- RbHgBr3 (space group C2/c): r2SCAN+rVV10 unit cell volume (60 atoms) 2084 Å³, volume per atom 34.74 Å³
- GdAsO (space group Imm2): DFT-r2SCAN conventional cell volume (12 atoms) 229.0 Å³, volume per atom 19.08 Å³
- zirconium germanide ZrGe<sub>2</sub> (space group Cmcm): PET-OMat-S (machine-learned potential) unit cell volume (12 atoms) 222.3 Å³
- C15 ScIr<sub>2</sub> (space group Fd-3m): r2SCAN+rVV10 unit cell volume 395.0 Å³, number of formula units Z 8, volume per atom 16.46 Å³
- cobalt silicide CoSi<sub>4</sub> (space group I4/mmm): DFT-r2SCAN unit-cell volume (Z = 2) 139.4 Å³, volume per atom 13.94 Å³
- Fe2Pd3Pt3 (space group Fmmm): DFT-r2SCAN unit-cell volume 464.3 Å³, number of formula units Z 4, volume per atom 14.51 Å³
- silver yttrium oxide AgYO<sub>2</sub> (space group P6<sub>3</sub>/mmc): PET-OMAD-S (machine-learned potential) unit-cell volume 129.1 Å³, number of atoms in the cell 8
- lithium molybdenum oxide Li<sub>4</sub>Mo<sub>3</sub>O<sub>8</sub> (space group C2): r2SCAN+U cell volume 324.0 Å³, number of formula units Z 2